First-principles data

Compound  Symmetry  Functional  Remark  Total spin moment [μB per formula unit]
RuOsAl2Si  I4mm  r2SCAN  -  0.00
InAlP2  Pmc21  r2SCAN+rVV10  -  0.00
MnFePd2  I4/mmm  r2SCAN-L  not the ground state  7.93
NaLa3HgO6  #167  r2SCANh  -  0.00
Na4LiF5  #139  r2SCAN  -  0.00
Ni2PtMn  P4/mmm  optB88-vdW  -  4.78
Fe6CoSi  #166  r2SCAN  -  16.98
orthorhombic Ga2Se3  -  HSE06  -  0.00
TiCl2  #225  PBEsol  another spin order may be lower  2.00
NdNbO4  #141  r2SCANh  4f moments left out  0.00
CaCuSi  #187  r2SCAN  -  0.00
Ba3Zn2Sc2As2O5  #139  r2SCAN  -  0.00
Mn2Ni10AlGa3  #38  PBEsol  another spin order may be lower  8.04
BaSeF6  #166  r2SCAN+rVV10  -  0.00
VSnTe4  #10  rev-vdW-DF2  -  0.00
PdF2  Pa-3  r2SCAN0  -  0.00
FeCo4Ga  C2/m  r2SCAN  -  9.86
MgIn5  #164  r2SCAN  -  0.00
CsTlSe2  #140  r2SCAN+rVV10  -  0.00
Cs2TlNiF6  #225  PBE+U  another spin order may be lower  1.24
Li2AlCrO4  R-3m  r2SCAN+U  -  0.00
NaCrTiO4  #74  r2SCAN+U  -  0.00
Er4HfAs2Se2S  #71  r2SCAN+rVV10  4f moments left out  0.00
Ge2AsTe6  #15  r2SCAN+rVV10  -  0.00